Computed values

Formula	Symmetry	Functional	Width of hyperbolic range [eV]	Mean interband ε2 from 800 to 2500 nm
MgHfZn3	Cmcm	DFT-r2SCAN	0.00	43